Formula, Symmetry, Functional, Remark, Result
LiZnN, F-43m, PBEsol+D3, -, cell volume V 111.9 Å³; number of atoms in the cell 12
AgAlCu2, Fm-3m, r2SCAN meta-GGA, -, cell volume V (Z = 4) 220.0 Å³
F8Ga3, C2/m, r2SCAN meta-GGA, -, cell volume V 626.1 Å³; number of atoms in the cell 44; volume per atom 14.23 Å³
Be2CdHg2O5, R3m, r2SCAN meta-GGA, -, cell volume V (hexagonal axes) 363.2 Å³; number of formula units Z 3; volume per atom 12.11 Å³
AlAs2Ga2Sb, Cm, r2SCAN meta-GGA, -, cell volume V (Z = 2) 297.3 Å³; volume per atom 24.77 Å³
MnSn2TiY, I-4m2, DFT (PBEsol), doubtful, cell volume V (10 atoms) 209.9 Å³
MgO3Zr, Amm2, DFT-LDA, -, cell volume V 137.2 Å³; number of atoms in the cell 10
BaLaNO, R3m, MACE-MPA-0+D3(BJ) (machine-learned potential), -, "cell volume V (hexagonal axes, Z = 3) 234.0 Å³"